We ran r²SCAN shifted to the HSE06 gap on CaCd2TeO6 in P21/c and found that its static refractive index n(0) is 1.94, its optical dielectric constant is 3.78, its real refractive index (589 nm) is 1.98, its Δn (long-wavelength limit) is 0.023, its refractive-index anisotropy at 589 nm is 0.022 and its Abbe number is 33.
When La5O2NS4 in C2/m is calculated with r²SCAN + spin-orbit coupling, the largest principal value of the undoped σ/τ tensor at 900 K is 0.00035 ×10¹⁸ per Ω m s, the electrical conductivity divided by relaxation time (undoped, second-best conducting axis, 900 K) is 4.8e-05 ×10¹⁸ per Ω m s and the undoped σ/τ along the least conducting axis at 900 K is 1.7e-05 ×10¹⁸ per Ω m s.
We ran vdW-DF3-opt2 on CH4 in I-43m (remark: doubtful: the pseudopotential, basis or grid may have caused an error) and found that its lowest ω_opt(Γ) (< 0 if imaginary) is 166.0 cm-1.
When KTaSBr4 in C2 is calculated with r²SCAN+rVV10, the m*_DOS (electrons) is 2.0 m₀, the N_C (300 K) is 7e+19 cm^-3, the energy of the next conduction band above the lowest one is 0.35 eV, the hole eff. mass is 2.6 m₀, the hole density-of-states effective mass is 6.0 m₀ and the hole effective density of states (Nv) at 300 K is 3.7e+20 cm^-3.
We ran r2SCAN on Mg4PdPt2Au in R-3m and found that its palladium 4d occupation number per atom is 9.7, its barycentre of the filled part of the Pd 4d band referenced to the Fermi energy is -3.10 eV, its platinum 5d occupation number per atom is 9.5, its barycentre of the filled part of the Pt 5d band referenced to the Fermi energy is -3.20 eV, its gold 5d occupation number per atom is 9.8 and its barycentre of the filled part of the Au 5d band referenced to the Fermi energy is -5.25 eV.
We ran HSE06 on P on Si's site in MgAl2SiN4 in I-42m and found that its trap level E_t − E_v (1+/0) is 4.40 eV and its trap depth E_c − E_t (1+/0) is 0.08 eV.
We ran r²SCAN+rVV10 on ZnIn2Te2Se2 in C2 and found that its elastic tensor component C46 is 0.2 GPa.
When HfPt2O6 in P-31m is calculated with HSE06+BSE, the excitation energy of the lowest-lying bright excitonic state is 3.016 eV and the refractive index at λ = 589 nm from the Bethe–Salpeter equation is 2.796.